TaMnGe [Pnma] was studied in r2SCAN, where its DOS at E<sub>F</sub> equals 0.33 per eV per atom.
Within r²SCAN+U, Sr3FeNb2O9 [P-1] is found to have an effective mass of electrons of 1.10 m_0.
Within r²SCAN+rVV10, K<sub>2</sub>CuMgBr<sub>5</sub> [Cmc2<sub>1</sub>] is found to have an a-axis hole mass m<sub>h</sub>,a of 1.3 m_0 and a hole effective mass along the c axis of 5.8 m_0.
Y<sub>2</sub>Ru<sub>3</sub>Pt [R-3m] was studied in PBEsol+DMFT, where its largest persistent d-electron local moment in the paramagnet equals 0.159 μB, its maximum equal-time d-shell moment equals 1.557 μB and its quasiparticle mass enhancement equals 1.213.
Within r²SCAN+rVV10, cubic Fe(110)/cubic CoSi<sub>2</sub>(111) is found to have a work of separation W<sub>sep</sub> of 3.91 J m-2, a minimum atom–atom distance between film and substrate of 2.22 Å and a work function of Fe minus that of CoSi<sub>2</sub> of -0.465 eV.
Within r2SCAN, Au<sub>8</sub>Ga [Immm] is found to have a DOS at E<sub>F</sub> with SOC of 0.30 per eV per atom.
Within r2SCAN, CsPu(PO<sub>4</sub>)<sub>2</sub> [P-3] is found to have an electron density-of-states effective mass of 21 m_0, an electron effective density of states (Nc) at room temperature of 2.4e+21 cm⁻³, an energy separation to the next conduction band of the same spin of 0.30 eV, a separation between E<sub>c</sub>↑ and E<sub>c</sub>↓ of 0.46 eV, an effective hole mass of 5.5 m_0 and a valence band DOS mass of 8.8 m_0.
Within PET-MAD-S 1.6 (machine-learned potential), BeMg2Te2Se [Cm] is found to have a modulus of rigidity (Hill average) of 17.54 GPa, a Young's modulus (Voigt–Reuss–Hill average) of 46.22 GPa, an isotropic Poisson ratio (VRH) of 0.318, a polycrystalline longitudinal elastic wave velocity v<sub>l</sub> of 4.086 km s⁻¹, a v<sub>t</sub> (polycrystal) of 2.111 km s⁻¹ and a Debye temperature derived from elastic moduli of 232.9 K.